r²SCAN+U with independent particles and r²SCAN+U's gap predicts that HfVO4 (P2/c, No. 13) has a high-frequency dielectric constant ε∞ in the independent-particle approximation of 6.02, an absorption coefficient at 589 nm of 0.55 per μm and a theoretical maximum solar cell efficiency for a film 50 nm thick of 2.7 %.